Calculated properties

Compound & Symmetry & Case & Theory & Result \\
\hline
V6Mo3MnCr2 & Cmmm & +1.2% uniaxial strain along [010] & r2SCAN meta-GGA & frequency of the lowest Γ-point optical mode (negative values denote imaginary frequencies) 149.1 cm^-1 \\
In2Ga4PAs5 & Pmm2 & -3.6% uniaxial strain along [001], other dimensions held & HSE06 hybrid DFT & frequency of the lowest Γ-point optical mode (negative values denote imaginary frequencies) 52.54 cm^-1 \\
CaY2SnO6 & R3, No. 146 & biaxial ε_∥ = +3%, (10-10) plane & MACE-MPA-0 (machine-learned potential) & frequency of the lowest Γ-point optical mode (negative values denote imaginary frequencies) 128.0 cm^-1 \\
MoVB4 & Immm, No. 71 & - & DFT (PBEsol) & frequency of the lowest Γ-point optical mode (negative values denote imaginary frequencies) 101.5 cm^-1 \\
LuAlO3 & P21/m, No. 11 & - & DFT (PBEsol) & frequency of the lowest Γ-point optical mode (negative values denote imaginary frequencies) 79.04 cm^-1 \\
HfSn2Te6 & P-3m1 & - & rev-vdW-DF2 & frequency of the lowest Γ-point optical mode (negative values denote imaginary frequencies) 14.32 cm^-1 \\
Cs2ZnGeTe4 & I-42m, No. 121 & fixed Cs2ZnSnTe4 cell & DFT (PBEsol) & frequency of the lowest Γ-point optical mode (negative values denote imaginary frequencies) 36.38 cm^-1 \\
KBiTe2 & R-3m, No. 166 & - & DFT (PBEsol) & frequency of the lowest Γ-point optical mode (negative values denote imaginary frequencies) 69.18 cm^-1; directionally averaged lattice thermal conductivity κ_L at 300 K 1.812 W/mK; phonon thermal conductivity perpendicular to the c-axis at 300 K 2.059 W/mK; c-axis κ_lat at 300 K 1.319 W/mK; mean phonon thermal conductivity κ_ph at 300 K, excluding phonon-isotope scattering 1.828 W/mK \\
ZrNbSn2Sb2 & P4mm & on the lattice of ZrNbGe2Sb2 & r2SCAN meta-GGA & frequency of the lowest Γ-point optical mode (negative values denote imaginary frequencies) 98.68 cm^-1 \\
Cs2MgH4 & I4/mmm, No. 139 & - & DFT (PBEsol) & frequency of the lowest Γ-point optical mode (negative values denote imaginary frequencies) 62.57 cm^-1; direction-averaged optical dielectric constant 3.852; direction-averaged n(0) 1.963; birefringence n_∥ − n_⊥ relative to the optic axis -0.073 \\
VP4 & C2/c, No. 15 & -2.4% (100) biaxial strain, out-of-plane dimension fixed & PET-OMat-S (machine-learned potential) & frequency of the lowest Γ-point optical mode (negative values denote imaginary frequencies) 153.8 cm^-1 \\
Ti3Ir2Pt & P4/mmm, No. 123 & biaxial ε_∥ = -1.2%, (001) plane & PET-OMAD-S (machine-learned potential) & frequency of the lowest Γ-point optical mode (negative values denote imaginary frequencies) 62.19 cm^-1 \\
In2Ga6Se7S & P3m1 & +0.5% biaxial strain in the (0001) plane & HSE06+D3(BJ) & frequency of the lowest Γ-point optical mode (negative values denote imaginary frequencies) 14.06 cm^-1 \\
KGeH3 & R3m, No. 160 & - & DFT (PBEsol) & frequency of the lowest Γ-point optical mode (negative values denote imaginary frequencies) 36.63 cm^-1; direction-averaged optical dielectric constant 5.163; direction-averaged n(0) 2.272 \\
BaMg2Zn2 & C2/m, No. 12 & - & MACE-MPA-0 (machine-learned potential) & frequency of the lowest Γ-point optical mode (negative values denote imaginary frequencies) 64.86 cm^-1 \\
GeBiTe2Se & C2 & - & BEEF-vdW & frequency of the lowest Γ-point optical mode (negative values denote imaginary frequencies) 22.25 cm^-1 \\